DFT results

## Ag2Ga2Se3S (space group C2)
r2SCAN meta-GGA results
vibrational Helmholtz energy A_vib at 50 K: 27 meV atom⁻¹
vibrational Helmholtz energy A_vib at 100 K: 20 meV atom⁻¹
vibrational Helmholtz energy A_vib at 200 K: -4 meV atom⁻¹
vibrational Helmholtz energy A_vib at 298 K: -40 meV atom⁻¹
vibrational Helmholtz energy A_vib at 600 K: -193 meV atom⁻¹
vibrational Helmholtz energy A_vib at 1000 K: -454 meV atom⁻¹

## GaV4S8 (space group F-43m)
r2SCAN meta-GGA results
vibrational Helmholtz energy A_vib at 50 K: 47 meV atom⁻¹
vibrational Helmholtz energy A_vib at 100 K: 45 meV atom⁻¹
vibrational Helmholtz energy A_vib at 200 K: 34 meV atom⁻¹
vibrational Helmholtz energy A_vib at 298 K: 14 meV atom⁻¹
vibrational Helmholtz energy A_vib at 600 K: -89 meV atom⁻¹
vibrational Helmholtz energy A_vib at 1000 K: -284 meV atom⁻¹

## ordered Hf0.5Zr0.5S2 (space group C2/m)
r2SCAN+rVV10 results
vibrational Helmholtz energy A_vib at 50 K: 40 meV atom⁻¹
vibrational Helmholtz energy A_vib at 100 K: 36 meV atom⁻¹
vibrational Helmholtz energy A_vib at 200 K: 21 meV atom⁻¹
vibrational Helmholtz energy A_vib at 298 K: -4 meV atom⁻¹
vibrational Helmholtz energy A_vib at 600 K: -124 meV atom⁻¹
vibrational Helmholtz energy A_vib at 1000 K: -340 meV atom⁻¹

## RbSbBrF3 (space group P-1)
r2SCAN meta-GGA results
vibrational Helmholtz energy A_vib at 50 K: 33 meV atom⁻¹
vibrational Helmholtz energy A_vib at 100 K: 26 meV atom⁻¹
vibrational Helmholtz energy A_vib at 200 K: 2 meV atom⁻¹
vibrational Helmholtz energy A_vib at 298 K: -33 meV atom⁻¹
vibrational Helmholtz energy A_vib at 600 K: -181 meV atom⁻¹
vibrational Helmholtz energy A_vib at 1000 K: -435 meV atom⁻¹

## ordered Hf0.5Zr0.5O2 (space group P21/c)
r2SCAN meta-GGA results
vibrational Helmholtz energy A_vib at 50 K: 65 meV atom⁻¹
vibrational Helmholtz energy A_vib at 100 K: 63 meV atom⁻¹
vibrational Helmholtz energy A_vib at 200 K: 54 meV atom⁻¹
vibrational Helmholtz energy A_vib at 298 K: 38 meV atom⁻¹
vibrational Helmholtz energy A_vib at 600 K: -49 meV atom⁻¹
vibrational Helmholtz energy A_vib at 1000 K: -221 meV atom⁻¹

## MnF3 (space group C2/c)
r2SCAN+U results
vibrational Helmholtz energy A_vib at 50 K: 54 meV atom⁻¹
vibrational Helmholtz energy A_vib at 100 K: 52 meV atom⁻¹
vibrational Helmholtz energy A_vib at 200 K: 41 meV atom⁻¹
vibrational Helmholtz energy A_vib at 298 K: 22 meV atom⁻¹
vibrational Helmholtz energy A_vib at 600 K: -77 meV atom⁻¹
vibrational Helmholtz energy A_vib at 1000 K: -264 meV atom⁻¹

## Pr4NS3Cl3 (space group P63mc)
r2SCAN meta-GGA results
vibrational Helmholtz energy A_vib at 50 K: 34 meV atom⁻¹
vibrational Helmholtz energy A_vib at 100 K: 29 meV atom⁻¹
vibrational Helmholtz energy A_vib at 200 K: 9 meV atom⁻¹
vibrational Helmholtz energy A_vib at 298 K: -21 meV atom⁻¹
vibrational Helmholtz energy A_vib at 600 K: -157 meV atom⁻¹
vibrational Helmholtz energy A_vib at 1000 K: -395 meV atom⁻¹

## ThO2 (space group Fm-3m)
r2SCAN meta-GGA results
vibrational Helmholtz energy A_vib at 50 K: 56 meV atom⁻¹
vibrational Helmholtz energy A_vib at 100 K: 54 meV atom⁻¹
vibrational Helmholtz energy A_vib at 200 K: 43 meV atom⁻¹
vibrational Helmholtz energy A_vib at 298 K: 24 meV atom⁻¹
vibrational Helmholtz energy A_vib at 600 K: -72 meV atom⁻¹
vibrational Helmholtz energy A_vib at 1000 K: -256 meV atom⁻¹

## La6UO12 (space group R-3)
r2SCAN meta-GGA results
vibrational Helmholtz energy A_vib at 50 K: 51 meV atom⁻¹
vibrational Helmholtz energy A_vib at 100 K: 48 meV atom⁻¹
vibrational Helmholtz energy A_vib at 200 K: 36 meV atom⁻¹
vibrational Helmholtz energy A_vib at 298 K: 15 meV atom⁻¹
vibrational Helmholtz energy A_vib at 600 K: -88 meV atom⁻¹
vibrational Helmholtz energy A_vib at 1000 K: -283 meV atom⁻¹

## Ba7Cr(BO3)6 (space group P-1)
r2SCAN+U results
vibrational Helmholtz energy A_vib at 50 K: 82 meV atom⁻¹
vibrational Helmholtz energy A_vib at 100 K: 80 meV atom⁻¹
vibrational Helmholtz energy A_vib at 200 K: 68 meV atom⁻¹
vibrational Helmholtz energy A_vib at 298 K: 49 meV atom⁻¹
vibrational Helmholtz energy A_vib at 600 K: -41 meV atom⁻¹
vibrational Helmholtz energy A_vib at 1000 K: -213 meV atom⁻¹

## Mg2NiO3 (space group Immm)
r2SCAN+U results
vibrational Helmholtz energy A_vib at 50 K: 70 meV atom⁻¹
vibrational Helmholtz energy A_vib at 100 K: 70 meV atom⁻¹
vibrational Helmholtz energy A_vib at 200 K: 64 meV atom⁻¹
vibrational Helmholtz energy A_vib at 298 K: 53 meV atom⁻¹
vibrational Helmholtz energy A_vib at 600 K: -20 meV atom⁻¹
vibrational Helmholtz energy A_vib at 1000 K: -171 meV atom⁻¹

## CoMnO3 (space group R-3)
r2SCAN+U results
vibrational Helmholtz energy A_vib at 50 K: 74 meV atom⁻¹
vibrational Helmholtz energy A_vib at 100 K: 73 meV atom⁻¹
vibrational Helmholtz energy A_vib at 200 K: 67 meV atom⁻¹
vibrational Helmholtz energy A_vib at 298 K: 54 meV atom⁻¹
vibrational Helmholtz energy A_vib at 600 K: -19 meV atom⁻¹
vibrational Helmholtz energy A_vib at 1000 K: -171 meV atom⁻¹

## Mn5C2 (space group C2/c)
r2SCAN meta-GGA results
vibrational Helmholtz energy A_vib at 50 K: 54 meV atom⁻¹
vibrational Helmholtz energy A_vib at 100 K: 52 meV atom⁻¹
vibrational Helmholtz energy A_vib at 200 K: 42 meV atom⁻¹
vibrational Helmholtz energy A_vib at 298 K: 23 meV atom⁻¹
vibrational Helmholtz energy A_vib at 600 K: -73 meV atom⁻¹
vibrational Helmholtz energy A_vib at 1000 K: -257 meV atom⁻¹

## Ba5Al5Pb (space group P-6m2)
r2SCAN meta-GGA results
vibrational Helmholtz energy A_vib at 50 K: 22 meV atom⁻¹
vibrational Helmholtz energy A_vib at 100 K: 15 meV atom⁻¹
vibrational Helmholtz energy A_vib at 200 K: -13 meV atom⁻¹
vibrational Helmholtz energy A_vib at 298 K: -52 meV atom⁻¹
vibrational Helmholtz energy A_vib at 600 K: -215 meV atom⁻¹
vibrational Helmholtz energy A_vib at 1000 K: -492 meV atom⁻¹

## CaFeF5 (space group P21/c)
r2SCAN+U results
vibrational Helmholtz energy A_vib at 50 K: 50 meV atom⁻¹
vibrational Helmholtz energy A_vib at 100 K: 48 meV atom⁻¹
vibrational Helmholtz energy A_vib at 200 K: 35 meV atom⁻¹
vibrational Helmholtz energy A_vib at 298 K: 13 meV atom⁻¹
vibrational Helmholtz energy A_vib at 600 K: -92 meV atom⁻¹
vibrational Helmholtz energy A_vib at 1000 K: -289 meV atom⁻¹

## pyrite-type CdS2 (space group Pa-3)
r2SCAN meta-GGA results
vibrational Helmholtz energy A_vib at 50 K: 35 meV atom⁻¹
vibrational Helmholtz energy A_vib at 100 K: 31 meV atom⁻¹
vibrational Helmholtz energy A_vib at 200 K: 11 meV atom⁻¹
vibrational Helmholtz energy A_vib at 298 K: -18 meV atom⁻¹
vibrational Helmholtz energy A_vib at 600 K: -151 meV atom⁻¹
vibrational Helmholtz energy A_vib at 1000 K: -386 meV atom⁻¹

## V2MoF8 (space group C2/m)
r2SCAN+U results
vibrational Helmholtz energy A_vib at 50 K: 53 meV atom⁻¹
vibrational Helmholtz energy A_vib at 100 K: 51 meV atom⁻¹
vibrational Helmholtz energy A_vib at 200 K: 40 meV atom⁻¹
vibrational Helmholtz energy A_vib at 298 K: 21 meV atom⁻¹
vibrational Helmholtz energy A_vib at 600 K: -78 meV atom⁻¹
vibrational Helmholtz energy A_vib at 1000 K: -266 meV atom⁻¹

## phosphosiderite (FePO4·2H2O)
r2SCAN+U results
vibrational Helmholtz energy A_vib at 50 K: 162 meV atom⁻¹
vibrational Helmholtz energy A_vib at 100 K: 161 meV atom⁻¹
vibrational Helmholtz energy A_vib at 200 K: 155 meV atom⁻¹
vibrational Helmholtz energy A_vib at 298 K: 145 meV atom⁻¹
vibrational Helmholtz energy A_vib at 600 K: 86 meV atom⁻¹
vibrational Helmholtz energy A_vib at 1000 K: -35 meV atom⁻¹

## Tl2PtBr2Cl4 (space group I4/mmm)
r2SCAN+rVV10 results
vibrational Helmholtz energy A_vib at 50 K: 22 meV atom⁻¹
vibrational Helmholtz energy A_vib at 100 K: 13 meV atom⁻¹
vibrational Helmholtz energy A_vib at 200 K: -17 meV atom⁻¹
vibrational Helmholtz energy A_vib at 298 K: -59 meV atom⁻¹
vibrational Helmholtz energy A_vib at 600 K: -230 meV atom⁻¹
vibrational Helmholtz energy A_vib at 1000 K: -516 meV atom⁻¹

## Mg2CdSeS2 (space group Cmc21)
r2SCAN+rVV10 results
vibrational Helmholtz energy A_vib at 50 K: 38 meV atom⁻¹
vibrational Helmholtz energy A_vib at 100 K: 34 meV atom⁻¹
vibrational Helmholtz energy A_vib at 200 K: 16 meV atom⁻¹
vibrational Helmholtz energy A_vib at 298 K: -11 meV atom⁻¹
vibrational Helmholtz energy A_vib at 600 K: -137 meV atom⁻¹
vibrational Helmholtz energy A_vib at 1000 K: -363 meV atom⁻¹

## Bi2O2(TeO3) (space group Aem2)
r2SCAN+rVV10 results
vibrational Helmholtz energy A_vib at 50 K: 51 meV atom⁻¹
vibrational Helmholtz energy A_vib at 100 K: 48 meV atom⁻¹
vibrational Helmholtz energy A_vib at 200 K: 31 meV atom⁻¹
vibrational Helmholtz energy A_vib at 298 K: 6 meV atom⁻¹
vibrational Helmholtz energy A_vib at 600 K: -109 meV atom⁻¹
vibrational Helmholtz energy A_vib at 1000 K: -319 meV atom⁻¹

## C49 HfGe2
r2SCAN meta-GGA results
vibrational Helmholtz energy A_vib at 50 K: 28 meV atom⁻¹
vibrational Helmholtz energy A_vib at 100 K: 25 meV atom⁻¹
vibrational Helmholtz energy A_vib at 200 K: 5 meV atom⁻¹
vibrational Helmholtz energy A_vib at 298 K: -26 meV atom⁻¹
vibrational Helmholtz energy A_vib at 600 K: -163 meV atom⁻¹
vibrational Helmholtz energy A_vib at 1000 K: -405 meV atom⁻¹

## NiAs-type CoSe (space group P63/mmc)
r2SCAN meta-GGA results
vibrational Helmholtz energy A_vib at 50 K: 28 meV atom⁻¹
vibrational Helmholtz energy A_vib at 100 K: 24 meV atom⁻¹
vibrational Helmholtz energy A_vib at 200 K: 4 meV atom⁻¹
vibrational Helmholtz energy A_vib at 298 K: -27 meV atom⁻¹
vibrational Helmholtz energy A_vib at 600 K: -166 meV atom⁻¹
vibrational Helmholtz energy A_vib at 1000 K: -410 meV atom⁻¹

## MnSc2S4 (space group C2/m)
r2SCAN meta-GGA results
vibrational Helmholtz energy A_vib at 50 K: 40 meV atom⁻¹
vibrational Helmholtz energy A_vib at 100 K: 38 meV atom⁻¹
vibrational Helmholtz energy A_vib at 200 K: 24 meV atom⁻¹
vibrational Helmholtz energy A_vib at 298 K: 1 meV atom⁻¹
vibrational Helmholtz energy A_vib at 600 K: -113 meV atom⁻¹
vibrational Helmholtz energy A_vib at 1000 K: -322 meV atom⁻¹

## CuCo4InSe8 (space group F-43m)
r2SCAN meta-GGA results
vibrational Helmholtz energy A_vib at 50 K: 35 meV atom⁻¹
vibrational Helmholtz energy A_vib at 100 K: 32 meV atom⁻¹
vibrational Helmholtz energy A_vib at 200 K: 15 meV atom⁻¹
vibrational Helmholtz energy A_vib at 298 K: -11 meV atom⁻¹
vibrational Helmholtz energy A_vib at 600 K: -136 meV atom⁻¹
vibrational Helmholtz energy A_vib at 1000 K: -360 meV atom⁻¹

## LaCuAl3 (space group I4mm)
r2SCAN meta-GGA results
vibrational Helmholtz energy A_vib at 50 K: 37 meV atom⁻¹
vibrational Helmholtz energy A_vib at 100 K: 35 meV atom⁻¹
vibrational Helmholtz energy A_vib at 200 K: 19 meV atom⁻¹
vibrational Helmholtz energy A_vib at 298 K: -6 meV atom⁻¹
vibrational Helmholtz energy A_vib at 600 K: -126 meV atom⁻¹
vibrational Helmholtz energy A_vib at 1000 K: -345 meV atom⁻¹

## BiTaF8 (space group P21/m)
r2SCAN+rVV10 results
vibrational Helmholtz energy A_vib at 50 K: 49 meV atom⁻¹
vibrational Helmholtz energy A_vib at 100 K: 45 meV atom⁻¹
vibrational Helmholtz energy A_vib at 200 K: 29 meV atom⁻¹
vibrational Helmholtz energy A_vib at 298 K: 4 meV atom⁻¹
vibrational Helmholtz energy A_vib at 600 K: -112 meV atom⁻¹
vibrational Helmholtz energy A_vib at 1000 K: -322 meV atom⁻¹

## Ba4RhSbO8 (space group Cmmm)
r2SCAN meta-GGA results
vibrational Helmholtz energy A_vib at 50 K: 50 meV atom⁻¹
vibrational Helmholtz energy A_vib at 100 K: 48 meV atom⁻¹
vibrational Helmholtz energy A_vib at 200 K: 34 meV atom⁻¹
vibrational Helmholtz energy A_vib at 298 K: 12 meV atom⁻¹
vibrational Helmholtz energy A_vib at 600 K: -96 meV atom⁻¹
vibrational Helmholtz energy A_vib at 1000 K: -296 meV atom⁻¹

## YCu3Co4O12 (space group Im-3)
r2SCAN+U results
vibrational Helmholtz energy A_vib at 50 K: 79 meV atom⁻¹
vibrational Helmholtz energy A_vib at 100 K: 78 meV atom⁻¹
vibrational Helmholtz energy A_vib at 200 K: 73 meV atom⁻¹
vibrational Helmholtz energy A_vib at 298 K: 61 meV atom⁻¹
vibrational Helmholtz energy A_vib at 600 K: -9 meV atom⁻¹
vibrational Helmholtz energy A_vib at 1000 K: -155 meV atom⁻¹

## double perovskite Ba2CaTeO6
r2SCAN meta-GGA results
vibrational Helmholtz energy A_vib at 50 K: 57 meV atom⁻¹
vibrational Helmholtz energy A_vib at 100 K: 55 meV atom⁻¹
vibrational Helmholtz energy A_vib at 200 K: 42 meV atom⁻¹
vibrational Helmholtz energy A_vib at 298 K: 21 meV atom⁻¹
vibrational Helmholtz energy A_vib at 600 K: -81 meV atom⁻¹
vibrational Helmholtz energy A_vib at 1000 K: -272 meV atom⁻¹

## MgS (space group R3m)
r2SCAN meta-GGA results
vibrational Helmholtz energy A_vib at 50 K: 46 meV atom⁻¹
vibrational Helmholtz energy A_vib at 100 K: 44 meV atom⁻¹
vibrational Helmholtz energy A_vib at 200 K: 31 meV atom⁻¹
vibrational Helmholtz energy A_vib at 298 K: 10 meV atom⁻¹
vibrational Helmholtz energy A_vib at 600 K: -97 meV atom⁻¹
vibrational Helmholtz energy A_vib at 1000 K: -297 meV atom⁻¹

## Sr6Co(CN2)2N3 (space group P21212)
r2SCAN meta-GGA results
vibrational Helmholtz energy A_vib at 50 K: 68 meV atom⁻¹
vibrational Helmholtz energy A_vib at 100 K: 65 meV atom⁻¹
vibrational Helmholtz energy A_vib at 200 K: 52 meV atom⁻¹
vibrational Helmholtz energy A_vib at 298 K: 29 meV atom⁻¹
vibrational Helmholtz energy A_vib at 600 K: -77 meV atom⁻¹
vibrational Helmholtz energy A_vib at 1000 K: -271 meV atom⁻¹